Calculated properties

compound & symmetry & theory & result \\
\hline
CrVO4 & Cc & r²SCAN+U+rVV10 fit to orders, Monte Carlo & Curie temperature T$_C$ by total-energy mapping 74 K \\
MgIn$_2$Se$_4$ (magnesium indium selenide) & #121 & r²SCAN+rVV10 & V/N 28.1 Å3/atom \\
SnC$_2$SbH$_7$ & #160 & HSE06 with spin-orbit coupling & proportion of conduction band edge spin polarization along one axis, HSE06 hybrid functional 50 %; HSE06 spin splitting at the conduction band minimum 13 meV; HSE06 band gap including spin-orbit coupling 1.74 eV; spin splitting at the top of the valence band with the HSE06 hybrid functional 0.000 meV; Rashba parameter at the conduction band minimum (HSE06) 0.75 eV Å; HSE06 Rashba coefficient α$_R$ at the VBM 0.00 eV Å \\
Li$_2$InPS$_4$ & #121 & DFT-r2SCAN & calculated min. direct gap 1.83 eV \\